{"formula": "SeO2", "sg": "Pbca, #61", "xc": "r2SCAN+rVV10", "magnetic moment per formula unit [μB]": 0.00}
{"formula": "NbCr2RuN2 (niobium chromium ruthenium nitride)", "sg": "P4mm, #99", "xc": "r2SCAN", "remark": "doubtful; another spin order may be lower", "magnetic moment per formula unit [μB]": 1.4}
{"formula": "MgAsN", "sg": "Pnma, #62", "xc": "r2SCAN", "magnetic moment per formula unit [μB]": 0.00}
{"formula": "MnCN2", "sg": "Pnnm", "xc": "r2SCAN", "magnetic moment per formula unit [μB]": 0.00}
{"formula": "NaNiSbO4", "sg": "Imma, #74", "xc": "r2SCAN", "magnetic moment per formula unit [μB]": 0.00}
{"formula": "intermetallic Fe4Pd3Ni", "sg": "I4/mmm, #139", "xc": "vdW-DF-cx", "magnetic moment per formula unit [μB]": 13.05}
{"formula": "CrNbSe4 (chromium niobium selenide)", "sg": "P-6m2, #187", "xc": "r2SCAN+rVV10", "magnetic moment per formula unit [μB]": 0.00}
{"formula": "B6PoO12", "sg": "R-3, #148", "xc": "r2SCAN", "magnetic moment per formula unit [μB]": 0.00}
{"formula": "Tl2Cu2SnTe4 (thallium copper tin telluride)", "sg": "Fmm2, #42", "xc": "HSE06", "magnetic moment per formula unit [μB]": 0.00}
{"formula": "Ba2SiP4", "sg": "I-42d, #122", "xc": "r2SCAN+rVV10", "magnetic moment per formula unit [μB]": 0.00}
{"formula": "WOs3Ir", "sg": "P21/m", "xc": "r2SCAN", "magnetic moment per formula unit [μB]": 0.00}
{"formula": "Cs7In8Sb8As3Te", "sg": "P2_1, #4", "xc": "r2SCAN+rVV10", "magnetic moment per formula unit [μB]": 0.00}